Cu₂Mg₈Pd [Immm] was studied in r²SCAN, where its hull distance equals 62 meV atom⁻¹, its crystal binding energy relative to isolated atoms equals 2.47 eV atom⁻¹, its density of states at the Fermi level equals 0.34 per eV per atom, its unenhanced Sommerfeld coefficient γ equals 8.7 mJ/(mol K²) and its calculated density equals 3.52 g/cm³.
Ga₂PdPt [P2₁] was studied in r²SCAN, where its hull distance equals 2 meV atom⁻¹, its crystal binding energy relative to isolated atoms equals 4.55 eV atom⁻¹, its density of states at the Fermi level equals 0.22 per eV per atom, its unenhanced Sommerfeld coefficient γ equals 2.04 mJ/(mol K²), its calculated density equals 12.36 g/cm³ and its formation energy with SOC equals -0.665 eV atom⁻¹.